DFT results

Experiment gives the interface of AlN with MgO a valence band offset of 0.2 eV (AlN's edge is the higher, film, XPS) and a conduction band offset of 1.5 eV (MgO's edge is the higher, film, XPS). r²SCAN+rVV10 with HSE06 band edges predicts that a film of AlN(10-10) on MgO(100) has a valence offset (film less substrate) of 1.26 eV and a conduction offset (film less substrate) of 0.210 eV.
r²SCAN predicts that orthorhombic AuRu2Sc8 [Imm2, no. 44] has a reflectance (450 nm) of 48 %, a reflectance (550 nm) of 50 %, a reflectance (633 nm) of 51 % and a reflectance (650 nm) of 52 %.
r²SCAN gives tetragonal Pt4PdCoFe2 [P4mm, no. 99] a resistivity times mean free path along worst axis of 17.6 ×10⁻¹⁶ Ω m² and a spin polarisation of current of 37 %.
r²SCAN predicts that Li2Ti2O5 [C2/m] has a nearest neighbours (Ti–O) of 1.74 Å and a nearest neighbours (Li–O) of 1.94 Å.
r²SCAN gives tetragonal Pt3CrLa2As4 [P-4m2, no. 115] a states at the Fermi level per eV per atom of its element (La 5d) of 0.31, a states at the Fermi level per eV per atom of its element (La 4f) of 0.077, a states at the Fermi level per eV per atom of its element (Cr 3d) of 0.49, a states at the Fermi level per eV per atom of its element (Pt 5d) of 0.23, a states at the Fermi level per eV per atom of its element (As 4s) of 0.037 and a states at the Fermi level per eV per atom of its element (As 4p) of 0.22.
r²SCAN+rVV10 shifted to the HSE06 gap gives CdSbO2F [P21/m] a refractive index at 589 nm (at 10° from a) of 1.99, a refractive index at 589 nm (nearly perpendicular to the ab plane) of 2.07 and a refractive index at 589 nm (along b) of 2.11.
r²SCAN predicts that orthorhombic Al4PtRhSc2 [Amm2, no. 38] has an elastic constant (C44) of 45.7 GPa, an elastic constant (C55) of 65.3 GPa and an elastic constant (C66) of 94.3 GPa.
r²SCAN gives triclinic Rh3Cr3S8 [P-1, no. 2] a formation energy of -0.8 eV/atom.
TASK gives hexagonal AlS [P6_3/mmc, no. 194] a computed band gap of 2.3 eV.
r²SCAN + SOC predicts that holes in MgHfO3 [R-3] has a highest power factor over relaxation time (300 K) of 32 ×10¹⁰ W/(m K² s), a highest power factor over relaxation time (600 K) of 30 ×10¹⁰ W/(m K² s) and a highest power factor over relaxation time (900 K) of 27 ×10¹⁰ W/(m K² s).
r²SCAN predicts that orthorhombic Al3Zn5 [Cmmm, no. 65] has an interband ε2 (3 eV) of 10 and an interband ε2 (5 eV) of 1.4.
r²SCAN+rVV10 gives NiAl(110) on C(001) (diamond structure) (remark: this method failed its lab check) a work of separation of 3.04 J/m², a work of adhesion (at most twice the metal's surface energy) of 3.04 J/m² and a contact angle of 59 degrees.
HSE gives monoclinic FeBaPoO6 [C2, no. 5] a sizes of the largest moments within atomic spheres (Fe) of 3.33 μB and a sizes of the largest moments within atomic spheres (O) of 0.12 μB.
GGA-PBEsol gives orthorhombic Ga4Rh3IrLa2 [C222, no. 21] a density of states within about 0.4 eV of the Fermi level of 0.501 states/eV per atom.
mBJ predicts that rhombohedral BiLi7O6 [R3, no. 146] (using the Li7NbO6 cell parameters) has an electron effective mass of 1.29 m_e.
r²SCAN predicts that hexagonal Ta6Bi2O19 [P6_3/mcm, no. 193] has a formation energy of -2.7 eV/atom.
r²SCAN gives orthorhombic Pt3CuO6 [Cmmm, no. 65] a formation energy of -0.7 eV/atom.
r²SCAN+rVV10 predicts that LiPd(10-11)/Nb3B4(011) has a work of separation of 3.39 J/m², a shortest distance across of 2.08 Å and a contact potential of -1.79 eV.
r²SCAN and r²SCAN+rVV10 predicts that rhombohedral Sb2TeS2 [R3m, no. 160] has a largest Pockels coefficient of 25.0 pm/V, a largest n3r of 2207 pm/V and a largest n3r over the permittivity along the field of 27.4 pm/V.
r²SCAN predicts that a (110)-oriented surface of monoclinic BiAsO3 [P2_1/c, no. 14] has a surface energy of 0.2 J/m2.
r²SCAN predicts that Y3CuGeSe7 [P63] (at 300 K) has a cubic forces at classical thermal displacements percent of harmonic of 18, a four phonon percent of heat carrying phonons scattering of 9 and a tunnelling percent of conductivity of 18.
HSE gives Sc2NiGe2 [C2/m] a computed band gap of 0.0 eV.
r²SCAN shifted to the HSE06 gap gives monoclinic IrCa2Li2O6 [C2/m, no. 12] a computed onset above band gap of 0.04 eV, an onset of direct absorption at 10 per μm of 2.41 eV, a direct absorption at 589 nm of 0.00 per μm and an efficiency of an ideal solar cell 0.5 μm thick by direct absorption of 14.4 %.
r²SCAN + SOC gives holes in low-cristobalite AlPO4 [C2221] a Seebeck coefficient at 300 K (doping 1e+18 per cm³) of 639 μV/K, a Seebeck coefficient at 300 K (doping 1e+19 per cm³) of 442 μV/K, a Seebeck coefficient at 300 K (doping 1e+20 per cm³) of 255 μV/K and a Seebeck coefficient at 300 K (doping 1e+21 per cm³) of 136 μV/K.
r²SCAN gives monoclinic PdSr2Ge2 [C2/m, no. 12] a plasma frequency of 2.65 eV, a rms Fermi velocity of 3.70 ×10⁵ m/s, a resistivity times mean free path of 29.3 ×10⁻¹⁶ Ω m², a lowest plasma frequency of 1.12 eV, a highest plasma frequency of 3.47 eV and a resistivity times mean free path along best axis of 18.0 ×10⁻¹⁶ Ω m².
r²SCAN gives the 121Sb Mössbauer spectrum of Ni3Fe2Sb(PO4)6 [R3] an isomer shift against InSb (Sb) of 9.32 mm/s, a quadrupole coupling (Sb) of -0.03 mm/s, a field gradient Vzz (Sb) of 0.063 ×10²¹ V/m² and a field gradient's asymmetry (Sb) of 0.00.
Experimentally, SnBaK2Te4 (cubic) has a density of 4.745 g/cm³ (single crystal, calculated from X-ray cell). r²SCAN+rVV10 gives tetragonal SnBaK2Te4 [I-42m, no. 121] an energy above hull of 2 meV/atom, a cohesive energy of 3.35 eV/atom, a density of 4.77 g/cm³ and a formation energy with spin-orbit coupling of -1.151 eV/atom.
r²SCAN+rVV10 with HSE06 band edges predicts that HfSe2 monolayer in contact with Al(100) (remark: this method failed a lab check: a barrier's change between two contacts, against spectra) has an electron barrier of 0.272 eV and a hole barrier of 0.864 eV.
HSE predicts that cubic MnSrCs2Cl6 [Fm-3m, no. 225] has a sizes of the largest moments within atomic spheres (Mn) of 4.49 μB.
r²SCAN+U+rVV10 predicts that triclinic CuAg5Br12 [P-1, no. 2] has an energy above hull of 15 meV/atom and a density of 5.26 g/cm³.
r²SCAN+rVV10 predicts that Ba3BiN [P63/mmc] (at 300 K) has a median free path (heat carriers) of 8.8 nm, a median speed (heat carriers) of 1.8 km/s and a median lifetime (heat carriers) of 5.9 ps.
r²SCAN+rVV10 shifted to the HSE06 gap gives monoclinic C7H6Cl2N2O [P2_1/c, no. 14] a refractive index at 589 nm (nearly perpendicular to the ab plane) of 1.67, a refractive index at 589 nm (along b) of 1.86 and a refractive index at 589 nm (at 4° from a) of 1.90.